Calculated properties

Within MACE-MPA-0 (machine-learned potential), WCuAl in Imma is found to have a volume of the conventional unit cell of 162.9 Å³, a number of formula units Z of 4 and a volume per atom of 13.57 Å³.
Ca16Sn15SiO48 in P-1 was studied in r²SCANh, where its conventional cell volume equals 965.6 Å³ and its number of atoms in the cell equals 80.